Computed values

[SevenNet-0 (machine-learned potential)] IrPdZnSn (I-4m2): elastic constant C44 = 25.58 GPa, Poisson's ratio (Hill average) = 0.458, longitudinal speed of sound in a polycrystal = 3.730 km/s, transverse speed of sound in a polycrystal = 1.034 km/s, elastic Debye temperature = 139.4 K
[r2SCAN meta-GGA] Pd15Sn4Te (No. 123): states at Fermi level with spin-orbit coupling = 0.27 per eV per atom
[HSE12s] AgCu3(001) slab (No. 74), 22.1 Å thin film: work function = 4.15 eV
[r2SCAN meta-GGA] Ba2CsKSb2 (No. 164), (1+1) SL: bulk modulus = 23 GPa
[r2SCAN+rVV10] C26H24N2O10S2Zn (No. 2): distance to the next valence band = 0.02 eV
[r2SCAN+SOC] CdCu2O4 (No. 141) (remark: The undoped crystal's own electrons and holes change the coefficient by 10 μV/K or more up to 10¹⁹ per cm³ at 600 K and up to 10²⁰ at 900 K, and the second set's often at heavier doping and lower temperature too. Those values, of which some even have their sign reversed, hang on the gap, and on giving electrons and holes the same relaxation time. r2SCAN usually makes a gap too narrow. HSE06 gives these bands a gap of 2.40 eV): undoped Seebeck coefficient with scattering by density of states (600 K) = -628 μV/K, undoped Seebeck coefficient with scattering by density of states (900 K) = -447 μV/K
[r2SCAN meta-GGA] Ga17In2 (No. 166): reflectance (450 nm) = 88 %, reflectance (550 nm) = 89 %, reflectance (633 nm) = 89 %, reflectance (650 nm) = 89 %
[r2SCAN+rVV10 with HSE06 band edges] ZnSiAs2 (100)/SrBi2Ta2O9 (100): valence offset (film less substrate) = 2.25 eV, conduction offset (film less substrate) = 0.21 eV
[r2SCAN meta-GGA] C15b Cu5Zr: vibrational free energy (50 K) = 30 meV/atom, vibrational free energy (100 K) = 27 meV/atom, vibrational free energy (200 K) = 8 meV/atom, vibrational free energy (298 K) = -22 meV/atom, vibrational free energy (600 K) = -156 meV/atom, vibrational free energy (1000 K) = -393 meV/atom
[r2SCAN meta-GGA] Ge4P4Ru (No. 1): bulk modulus = 113 GPa
[r2SCAN meta-GGA] TaVRu2Sb2 (Pm): mean Bader charge (Ta) = 1.34 e, mean Bader charge (V) = 1.12 e, mean Bader charge (Ru) = -1.15 e, mean Bader charge (Sb) = -0.08 e
[r2SCAN meta-GGA] TiTa6Ru2 (C2/m): states at the Fermi level per eV per atom of its element (Ti 3d) = 0.61, states at the Fermi level per eV per atom of its element (Ta 5d) = 0.58, states at the Fermi level per eV per atom of its element (Ru 4d) = 0.22
[r2SCAN+rVV10 with HSE06 band edges] ordered Cd0.5Zn0.5Se (No. 122), Cd_Zn, under the most favorable growth conditions for the defect: formation energy with Fermi level in mid gap = 0.10 eV
[r2SCAN meta-GGA] inverse spinel zinc orthostannate(110) slab (No. 91), outermost layer half a plane of Zn, subsurface ZnO: filled surface states above valence top = 0.41 eV, tensile surface stress averaged over directions = 0.7 N/m
[r2SCAN+rVV10] Ag2I6Tc (No. 148), Re_Tc, substitution level 1/4: density of states within about 0.4 eV of the Fermi level = 0.248 states/eV per atom, spin polarisation near the Fermi level = -18.73 %, largest spin moment on one atom = 2.387 μB
[r2SCAN+SOC] Ni2PtSc (No. 123): orbital moments (spins along c, Ni) = 0.027 μB, orbital moments (spins along c, Pt) = 0.024 μB, orbital moments (spins along a, Pt) = 0.035 μB
[Boltzmann equation in the hybrid HSE06] beryllium iodide (BeI2) (No. 33), temperature: 300: mean lattice thermal conductivity in HSE06 at 300 K = 1.08 W/(m K), lattice thermal conductivity in its worst direction at 300 K by the Boltzmann equation in HSE06 = 0.80 W/(m K), ratio of the best direction's lattice thermal conductivity to the worst's at 300 K by the Boltzmann equation in HSE06 = 1.65, mean width of the phonons, as a share of their frequency, at 300 K by the Boltzmann equation in HSE06 = 2.10 %, share of the lattice thermal conductivity that is tunnelling between modes at 300 K by the Boltzmann equation in HSE06 = 9.00 %
[r2SCAN shifted to the HSE06 gap] KSbO3-type potassium bismuthate: refractive index at long wavelengths = 2.00, electronic permittivity = 3.99, refractive index at 589 nm = 2.13, onset of direct absorption at 1 per μm = 2.64 eV, calculated onset above band gap = 0.56 eV, onset of direct absorption at 10 per μm = 3.15 eV
[r2SCAN+rVV10] C11H12N4O7S (No. 1): mean Bader basin volume (C) = 8.9 Å³, mean Bader basin volume (H) = 5.2 Å³, mean Bader basin volume (O) = 16.5 Å³, mean Bader basin volume (N) = 10.1 Å³, mean Bader basin volume (S) = 7.1 Å³
[BLYP] scandium dioxide (ScO2) (No. 12) (remark: doubtful): hole mass (harmonic mean over directions) = 2.422 m_e
[r2SCAN meta-GGA] Hf7As4 (C2/m): net moment = 0.05 μB/atom
[r2SCAN+rVV10] F2HfO6P2 (No. 164): electron density of states mass = 1.5 m_e, effective density of conduction states at 300 K = 4.6e+19 per cm³, distance to the next conduction band = 0.54 eV, hole mass = 2.4 m_e, hole density of states mass = 3.8 m_e, effective density of valence states at 300 K = 1.8e+20 per cm³
[optB88-vdW] magnesium boron nitride (Mg3BN3) (No. 123): lowest optical phonon at the zone centre (negative if imaginary) = 151.8 cm⁻¹
[r2SCAN with HSE06 band edges] rhombohedral lanthanum gallate (No. 167), Ga_La: emission width at 300 K (hole capture at charge -2) = 0.71 eV
[r2SCAN and HSE06] La3NiInS7 (P63): static permittivity = 16.2
[r2SCAN with HSE06's shift] amorphous Si73Mg27 oxynitride with 23% N (remark: a learned potential made the glass): calculated Tauc gap = 5.528 eV, refractive index at 633 nm = 1.647
[r2SCAN meta-GGA] Co4InSc5 (No. 123): plasma frequency = 3.75 eV, rms Fermi velocity = 5.20 ×10⁵ m/s, resistivity times mean free path = 20.3 ×10⁻¹⁶ Ω m², lowest plasma frequency = 3.10 eV, highest plasma frequency = 4.04 eV, resistivity times mean free path along best axis = 16.6 ×10⁻¹⁶ Ω m²
[rev-vdW-DF2] Zn3GaAlSe6 (R3m): volume = 23.1 Å³/atom
[r2SCAN+rVV10] Rb3Se8SnY3 (No. 166), Mössbauer hyperfine parameters of 119Sn: isomer shift against CaSnO3 or SnO2 (Sn) = 1.38 mm/s, quadrupole splitting (Sn) = 0.13 mm/s, field gradient Vzz (Sn) = -1.51 ×10²¹ V/m², field gradient's asymmetry (Sn) = 0.00
[r2SCAN+U ΔSCF, scaled to measurement] yttrium hydride oxide (YHO) (No. 62): estimated energy of Ce³⁺'s lowest 4f-5d absorption = 2.49 eV
[r2SCAN meta-GGA] MnAuZn2 (I-4m2): calculated band gap = 0.00 eV
[r2SCAN meta-GGA] AgCu2MgSc4 (No. 166): permittivity at 633 nm (ε1) = -1.0, permittivity at 633 nm (ε2) = 11